r2SCAN+rVV10 predicts that RhVTe4 [Cm] has a layer net moment of 0.56 μB per formula unit, a layer thickness between outermost nuclei of 3.71 Å, a layer spacing in the crystal of 6.25 Å and a shortest contact between layers of 3.68 Å.
r2SCAN+rVV10 predicts that MnRhTe4 [P2/m] has a layer net moment of 2.85 μB per formula unit, a layer thickness between outermost nuclei of 3.15 Å, a layer spacing in the crystal of 5.56 Å and a shortest contact between layers of 3.54 Å.
r2SCAN+rVV10 predicts that PuIBr [C2/m] has a layer net moment of 6 μB per formula unit, a layer thickness between outermost nuclei of 4.26 Å, a layer strain when freed of -0.3 %, a layer spacing in the crystal of 7.14 Å and a shortest contact between layers of 3.99 Å.
r2SCAN+rVV10 gives SrCaPdAl [R3m] a layer net moment of 0.04 μB per formula unit, a layer thickness between outermost nuclei of 3.91 Å, a layer strain when freed of 1.5 %, a layer spacing in the crystal of 7.79 Å and a shortest contact between layers of 4.41 Å.